Computed values

Task: estimate the r2SCAN result for hexagonal Nb2NiAl3 in P6_3/mmc, no. 194.
Answer: unit cell volume 177.0 Å³ and number of formula units Z 2

Q: What does r²SCAN+U give for monoclinic LiMnF3 in Cc, no. 9?
A: The unit cell volume (Z = 20) is 1113 Å³.

Q: What does MACE-MPA-0+D3(BJ) (machine-learned potential) give for SbNbCl8 in P2?
A: The unit cell volume is 291.7 Å³ and the number of atoms in the cell is 10.

Task: estimate the revPBE result for tetragonal cadmium tin arsenide (CdSnAs2) in P-4m2, no. 115.
Answer: unit cell volume (Z = 1) 122.6 Å³ and volume per atom 30.64 Å³